{"formula": "Mg₃In₄Ga₂", "sg": "C2/c, monoclinic", "xc": "DFT-r2SCAN", "Bader partial charge averaged over Mg sites [e]": 1.43, "Bader partial charge averaged over In sites [e]": -0.60, "Bader partial charge averaged over Ga sites [e]": -0.95}
{"formula": "Mg₂Ni₃Zn", "sg": "P6₃/mmc, hexagonal", "xc": "DFT-r2SCAN", "incompressibility [GPa]": 122}
{"formula": "RbCuScSe₃", "sg": "Cmcm, orthorhombic", "xc": "DFT-HSE06", "computed E_gap [eV]": 0.0}
{"formula": "C₅H₇N₅O₂S", "sg": "P2₁/c, monoclinic", "xc": "r2SCAN+rVV10", "E_above_hull [meV/atom]": 360, "cohesive energy per atom [eV/atom]": 4.46, "density [g cm⁻³]": 1.62}